Computed values

formula, symmetry, functional, result
Cu3NbTe2Se2, Cmm2, r2SCAN+rVV10, isochoric heat capacity (50 K) 69.6 J/(mol K); isochoric heat capacity (100 K) 136.0 J/(mol K); isochoric heat capacity (200 K) 178.4 J/(mol K); isochoric heat capacity (298 K) 189.6 J/(mol K); isochoric heat capacity (600 K) 196.8 J/(mol K); isochoric heat capacity (1000 K) 198.4 J/(mol K)
tetragonal Hf₂Rh₅GaB₂, "P4/mbm, No. 127", DFT (r2SCAN), energy above hull 19 meV/atom; cohesive energy 6.40 eV/atom; states at Fermi level 0.38 per eV per atom; unenhanced Sommerfeld coefficient 9.0 mJ/(mol K²); density 12.01 g/cm³; formation energy with spin-orbit coupling -0.887 eV/atom
Cs6AlSb3, P21/m, r2SCAN+rVV10, isochoric heat capacity (50 K) 176 J/(mol K); isochoric heat capacity (100 K) 219 J/(mol K); isochoric heat capacity (200 K) 239 J/(mol K); isochoric heat capacity (298 K) 244 J/(mol K); isochoric heat capacity (600 K) 248 J/(mol K); isochoric heat capacity (1000 K) 249 J/(mol K)
tetragonal MgMoRu₂, "P4/mmm, No. 123", DFT (r2SCAN), energy above hull 32 meV/atom; cohesive energy 5.05 eV/atom; states at Fermi level 0.50 per eV per atom; unenhanced Sommerfeld coefficient 4.72 mJ/(mol K²); density 9.04 g/cm³
CoSb3Se3S5, Cm, PBEsol+DMFT, electronic heat capacity coefficient γ 15.19 mJ/(mol K²)
orthorhombic La₂Ni₃Al₅, "Cmc2₁, No. 36", DFT (r2SCAN), energy above hull 158 meV/atom; cohesive energy 4.46 eV/atom; states at Fermi level 0.65 per eV per atom; unenhanced Sommerfeld coefficient 15.4 mJ/(mol K²); density 5.47 g/cm³
In2CrTe4, P-3m1, r2SCAN+rVV10, vibrational entropy (50 K) 68.6 J/(mol K); vibrational entropy (100 K) 148.4 J/(mol K); vibrational entropy (200 K) 254.8 J/(mol K); vibrational entropy (298 K) 322.0 J/(mol K); vibrational entropy (600 K) 441.7 J/(mol K); vibrational entropy (1000 K) 530.6 J/(mol K)
tetragonal Na₃CoO₂, "P4₂/mnm, No. 136", DFT (r2SCAN), isochoric heat capacity (50 K) 30.6 J/(mol K); isochoric heat capacity (100 K) 73.8 J/(mol K); isochoric heat capacity (200 K) 114.0 J/(mol K); isochoric heat capacity (298 K) 129.0 J/(mol K); isochoric heat capacity (600 K) 143.4 J/(mol K); isochoric heat capacity (1000 K) 147.6 J/(mol K)
tetragonal NbPd₅Cu₂, "I4/mmm, No. 139", DFT (r2SCAN), energy above hull 0.0 meV/atom; cohesive energy 4.63 eV/atom; states at Fermi level 0.28 per eV per atom; unenhanced Sommerfeld coefficient 5.36 mJ/(mol K²); density 10.94 g/cm³
monoclinic Sc₄PTe₂S, "P2/m, No. 10", DFT (r2SCAN), energy above hull 36 meV/atom; cohesive energy 5.02 eV/atom; states at Fermi level 0.45 per eV per atom; unenhanced Sommerfeld coefficient 8.56 mJ/(mol K²); density 4.78 g/cm³; formation energy with spin-orbit coupling -1.647 eV/atom
hexagonal Ho₂Co₁₂P₇, "P-6, No. 174", DFT (r2SCAN), energy above hull 1 meV/atom; states at Fermi level 0.40 per eV per atom; unenhanced Sommerfeld coefficient 19.7 mJ/(mol K²); density 8.46 g/cm³; net moment without 4f moments 6.91 μB per formula unit
cubic UPdCu₄, "F-43m, No. 216", DFT (r2SCAN), energy above hull 5 meV/atom; cohesive energy 4.35 eV/atom; states at Fermi level 0.58 per eV per atom; unenhanced Sommerfeld coefficient 8.22 mJ/(mol K²); density 11.35 g/cm³; formation energy with spin-orbit coupling -0.180 eV/atom